Task: estimate the DFT (r2SCAN) result for tetragonal La2Au3Zn4Ga in P-4m2.
Answer: V/N 20.4 Å3/atom

Task: estimate the DFT (r2SCAN) result for tetragonal Ni9Ge2Si in P4/mmm.
Answer: heat of formation -0.31 eV/atom

Q: What does r2SCAN+rVV10 give for Na3ScCl6 in P21/c?
A: The heat of formation is -2.30 eV/atom.

Q: What does r2SCAN+U give for monoclinic Li4FeTeO6 in C2?
A: The site-averaged Fe spin moment (incl. induced contributions) is 4 μB.